Au2AgCa in P4/mmm; r2SCAN meta-GGA; field gradient Vzz (Ca) -0.01 ×10²¹ V/m²; field gradient Vzz (Ag) 5.95 ×10²¹ V/m²; field gradient's asymmetry (Ag) 0.00
AlMgCa in Amm2; r2SCAN meta-GGA; electrons outside the atoms per formula unit 0.07
weberite-type NbGd3O7 (110) surface in C2221, outermost layer O, subsurface O, O and O, from the bulk band edges; HSE06 hybrid DFT; surface ionization energy 7.50 eV
NbHf4C5 in I4/m; PBEsol+DMFT; largest lasting moment of a d shell in the paramagnet 0.051 μB; largest instantaneous moment of a d shell 1.637 μB; mass enhancement of the quasiparticles 1.014
K2MnFeCl6 in I4/m; HSE06 hybrid DFT; sizes of the largest moments within atomic spheres (Mn) 4.47 μB; sizes of the largest moments within atomic spheres (Fe) 3.60 μB
2H-aluminum monophosphide, at p = 3 GPa; r2SCAN meta-GGA; lowest optical phonon at the zone centre (negative if imaginary) 106.8 cm⁻¹; mean lattice thermal conductivity at 300 K 100.4 W/(m K); lattice thermal conductivity across the c axis at 300 K 102.5 W/(m K); lattice thermal conductivity along the c axis at 300 K 96.34 W/(m K); mean lattice thermal conductivity at 300 K with a single isotope of each element 100.4 W/(m K) [expt.: AlP (F-43m) at ambient pressure: thermal conductivity = 0.9 W/(cm K) (300 K)]
Cr2AlNa3S6 in C2/m; HSE06 hybrid DFT; computed band gap 2.59 eV
SnGa10Zn2 in Fmmm; r2SCAN meta-GGA; interband ε2 (0.5 eV) 282; interband ε2 (0.75 eV) 183; interband ε2 (1 eV) 114; interband ε2 (1.25 eV) 72; interband ε2 (1.5 eV) 46; interband ε2 (2 eV) 21
Mo2N(001) [I41/amd] grown on MoO3(100) [Pnma]; r²SCAN+rVV10 (remark: this method failed a lab check: work of separation); work of separation 1.68 J/m²
In7Rh5 in I4mm; r2SCAN meta-GGA; unscreened plasma energy of free electrons 3.20 eV; least unscreened plasma energy over polarisations 2.49 eV; lowest plasmon 12.02 eV; plasmonic quality −ε1/ε2 at 633 nm 0.42; sunlight absorbed by an opaque piece 38 %; daylight through a 10 nm film 29 %
SnFeBiSrO6 in R3, lattice fixed to that of SrBiFeTiO6; optB88-vdW+U; net magnetic moment 0.50 μB per atom
SnSr2Se3 in C2/c; r²SCAN+rVV10; energy above hull 34 meV/atom; cohesive energy 4.29 eV/atom; density 4.96 g/cm³; formation energy with spin-orbit coupling -1.712 eV/atom
InAlPAs in Pmm2; TPSS; volume 24.6 Å³ per atom
Ag2SiTeS4 in P1; r²SCAN+rVV10; field gradient Vzz (Si) 1.32 ×10²¹ V/m²; field gradient's asymmetry (Si) 0.93; field gradient Vzz (Te) -108 ×10²¹ V/m²; field gradient's asymmetry (Te) 0.10
Pt4IrU in F-43m; r2SCAN meta-GGA; formation energy -0.40 eV per atom
BaMnSb in P4/nmm; MS2 (remark: not the ground state); density of states within about 0.2 eV of the Fermi level 0.528 states/eV per atom; spin polarisation near the Fermi level -80.53 %; largest spin moment on one atom 3.745 μB
PtPd2 in I4/mmm; r2SCAN meta-GGA; field gradient's asymmetry (Pd) 0.00
NbSb2(001) [C2/m] grown on Sr3Ti2O7(001) [I4/mmm]; r²SCAN+rVV10; shortest distance across 1.91 Å; interface dipole 2.68 eV
CaGeO3 in Cmcm, (130) surface; r²SCAN+rVV10; surface semilocal electron affinity 1.61 eV; surface semilocal ionisation energy 5.09 eV
Zn4AuCu in C2/m; r2SCAN meta-GGA; shear modulus 30.4 GPa; Young's modulus 84.2 GPa; Poisson ratio 0.38; density 10.3 g/cm³; hydrostatic bulk modulus 122 GPa; universal anisotropy index 5.6
BaCaPb in Pnma, -1.5% biaxial strain in the (100) plane, other dimensions held; r2SCAN meta-GGA; mean distance to the nearest neighbour 3.358 Å; shortest distance from Ca to its first shell of neighbours 3.238 Å; longest distance from Ca to its first shell of neighbours 3.301 Å
Zr6OS in R-3; r2SCAN meta-GGA (remark: metallic, and in good metals electrons carry most of the heat); bulk over shear modulus 2.47; longitudinal sound speed 5.51 km/s; transverse sound speed 2.82 km/s; mean sound speed 3.16 km/s; Debye temperature 347 K; minimum lattice thermal conductivity 0.85 W/(m K)
C15H14N2O2 in Pc; r²SCAN+rVV10; electrons per atom (filled shells, N 2p) 3.5; band centre from the valence band top (filled shells, N 2p) -3.93 eV
Ta2Ti4Ge5 in Ibam; r2SCAN meta-GGA; states at the Fermi level per eV per atom of its element (Ti 3d) 1.05; states at the Fermi level per eV per atom of its element (Ta 5d) 0.42; states at the Fermi level per eV per atom of its element (Ge 4s) 0.010; states at the Fermi level per eV per atom of its element (Ge 4p) 0.071
Ta(110)/1L-α-In2Se3 (octahedral In down); r²SCAN+rVV10 with HSE06 band edges (remark: the sheet didn't stay whole; this method failed a lab check: a barrier's change between two contacts, against spectra); electron barrier 0.562 eV; hole barrier 0.976 eV
TaMoTiSe6 in P3m1; r²SCAN+rVV10; lowest optical phonon at the zone centre (negative if imaginary) 21.31 cm⁻¹
BiIBr4 in C2/c; HSE06 hybrid DFT; computed band gap 2.69 eV
MnNi5 in Cmmm, (010) surface, 5.2 Å film; DFT-LDA (remark: doubtful: it includes the strain energy of another functional's geometry); surface energy 3.04 J/m²
ZnBiLiO4 in Imma; r2SCAN meta-GGA; quadrupole coupling size (Bi) 388 MHz; highest NQR line (Bi) 62.2 MHz; field gradient Vzz (Zn) 3.90 ×10²¹ V/m²; field gradient's asymmetry (Zn) 0.16; quadrupole coupling size (Zn) 11.5 MHz; highest NQR line (Zn) 3.43 MHz
Ca4GeN4 in P21/c, Al in an interstitial position; the study of a defect (r²SCAN, against HSE06's band edges); defect's formation energy in mid-gap, under the growth that favours it 2.81 eV; interstitial's formation energy in mid-gap, from its element 0.42 eV
ZnTi6Si in P-6m2; HSE06 hybrid DFT; formation energy -0.30 eV per atom
HfSi2O6 in C2/c, holes; HSE06 + spin-orbit coupling; highest power factor over relaxation time (300 K) 12 ×10¹⁰ W/(m K² s); highest power factor over relaxation time (600 K) 22 ×10¹⁰ W/(m K² s); highest power factor over relaxation time (900 K) 24 ×10¹⁰ W/(m K² s)